DFT results

According to r2SCAN, amorphous Al0.75Mg0.25O1.179N0.131 (remark: a learned potential made the glass) has a zero-frequency dielectric constant of 9.515.

At the r²SCAN+rVV10 shifted to the HSE06 gap level, Tl2PdBrCl3 (Amm2) shows a calculated offset of the absorption onset above the band gap of 1.78 eV, an energy at which direct absorption first reaches 10 per micrometre of 4.08 eV, an absorption coefficient at 589 nm from direct transitions of 0.00 per μm and a maximum theoretical PV efficiency for a 0.5-micrometer-thick absorber (direct absorption only) of 2.6 %.